Computed values

Calculations on C on the O site in Ag6SiO4(SeO4) (I41/amd, No. 141) (Wyck. 16h, x/a = 0, y/b = 0.06, z/c = 0.82) with DFT-HSE06 yield a donor level (+/0) above Ev of 0.09 eV and a donor level (+/0) below Ec of 0.72 eV.

With DFT-PBEsol, we obtain for In4AlPSb4 (I-4m2, No. 119) an isotropic shear modulus μ (Hill approximation) of 23.49 GPa, a modulus of elasticity (Hill average) of 60.67 GPa, an elastic stiffness c11 of 84.83 GPa, an elastic stiffness c12 of 23.29 GPa, an elastic stiffness c13 of 37.64 GPa and an elastic stiffness c33 of 68.84 GPa.

Calculations on RaCu2S2 (I4/mmm, No. 139) with DFT-r2SCAN yield a ΔE(VB1–VB2) of 0.00 eV.

Calculations on C10H8CdCl4N2 (P21/c, No. 14) with r2SCAN+rVV10 yield an effective mass mn* for electrons 11° away from the c axis of 3.5 m_e and a mn* at 11° to the bc-plane normal of 3.6 m_e.

Calculations on Cs2AsBr5 (I4mm, No. 107) with r2SCAN+D3(BJ) yield an orientationally averaged effective hole mass (harmonic average) of 1.872 m_e.

With DFT-r2SCAN, we obtain for Ca2YAu2 (P4/mbm, No. 127) a reflectance at 450 nm of 61 %, a reflectance at 550 nm of 66 %, a reflectance at 633 nm of 66 % and a reflectance at 650 nm of 67 %.

Calculations on the (10-10) surface of Bi2Sb (P-3m1) with r2SCAN+rVV10 yield an electron work function of 4.20 eV.

Calculations on Sr2ScRh4Sn3 (P-4m2) with DFT-r2SCAN yield a N(EF) with SOC of 0.46 per eV per atom.

Calculations on FeRuSi (Pnma, No. 62) with PBEsol with the coupling to phonons yield a γ of 6.62 mJ/(mol K²).

With r2SCAN+U, we obtain for CaCo(AsO4)(OH) (P212121) a H–O nearest-neighbor distance of 0.98 Å, an As–O nearest-neighbor distance of 1.69 Å, a Co–O nearest-neighbor distance of 1.97 Å and a Ca–O nearest-neighbor distance of 2.30 Å.

With DFT-r2SCAN, we obtain for YPd2Ge2 (P4/nmm) an ε″ (interband, 0.5 eV) of 60, an ε″ (interband, 0.75 eV) of 33, an ε″ (interband, 1 eV) of 25, an ε″ (interband, 1.25 eV) of 24, an ε″ (interband, 1.5 eV) of 20 and an ε″ (interband, 2 eV) of 11.

Calculations on SrClI (C2/m, No. 12) with rev-vdW-DF2 yield an average volume per atom of 36.1 A^3/atom.

Calculations on the InP/In0.6875Al0.0625Ga0.25As0.75P0.25 heterojunction grown on InP(110) with HSE06 + SOC yield a conduction band offset of In0.6875Al0.0625Ga0.25As0.75P0.25 with respect to InP of -0.197 eV, a valence band offset of InP with respect to In0.6875Al0.0625Ga0.25As0.75P0.25 of -0.334 eV, a computed bandgap of InP of 1.384 eV and a computed bandgap of In0.6875Al0.0625Ga0.25As0.75P0.25 of 0.853 eV.

Calculations on Pr2TeF4 (R-3m, No. 166) with r2SCAN+rVV10 yield a density of 6.67 g cm⁻³ and a signed distance to the hull of all other phases (positive above) of -12 meV/atom.

With r2SCAN shifted to the HSE06 gap, we obtain for AgTiO3 (P-1, No. 2) a computed absorption onset relative to the band gap of 0.06 eV, a direct absorption edge (α = 10 μm⁻¹) of 1.37 eV, a coefficient of direct absorption for 589 nm light of 13 per μm and a theoretical maximum power conversion efficiency of a 0.5 μm thick solar cell from direct absorption of 31.0 %.

With PET-OMat-S (machine-learned potential), we obtain for V3Fe (Pm-3n, No. 223) ((001) in-plane biaxial strain of -0.75%) a wavenumber of the lowest-lying optical phonon at the Brillouin zone centre (negative if imaginary) of 181.7 cm-1.

Calculations on YMg14Al (Amm2, No. 38) with DFT-r2SCAN yield a N(EF) of 0.40 per eV per atom.

With DFT-r2SCAN, we obtain for Cr6ZnSi (P4/mmm) (remark: doubtful) a DOS near EF (about ±0.2 eV) of 0.325 states/eV per atom, a near-EF spin polarization of -83.51 % and a maximum site-projected spin moment of 2.785 μB.

With DFT-PBEsol, we obtain for ScGaO3 (Pmn21, No. 31) (remark: doubtful) an orientationally averaged effective hole mass (harmonic average) of 1.713 m_e.

With DFT-r2SCAN, we obtain for TaVPd (P4/nmm, No. 129) a closest V–V contact distance of 2.62 Å and a Ta–Pd nearest-neighbor distance of 2.68 Å.

Calculations on Mg3CdZn2Se6 (P3m1, No. 156) with DFT-r2SCAN yield an E_form of -1.13 eV/atom.

Calculations on Pb4MgTi2WO12 (I4/mmm, No. 139) with DFT-r2SCAN yield an E_form of -2.30 eV/atom.

Calculations on a chalcopyrite-type ZnSnSb2(100)/cubic CdTe(100) stack, lattice match 2 with r2SCAN+rVV10 with HSE06 band edges (remark: not checked against measurements) yield a valence band offset of ZnSnSb2 with respect to CdTe of 1.01 eV and a conduction band offset of ZnSnSb2 with respect to CdTe of 0.08 eV.

With DFT-r2SCAN, we obtain for K6InSn2 (R-3m, No. 166) a 3p orbital population per K atom (occupied states) of 6.0, a centroid of the occupied K 3p PDOS (EF = 0) of -16.05 eV, a 5s orbital population per In atom (occupied states) of 1.3, a centroid of the occupied In 5s PDOS (EF = 0) of -5.75 eV, a 5p orbital population per In atom (occupied states) of 2.4 and a centroid of the occupied In 5p PDOS (EF = 0) of -2.26 eV.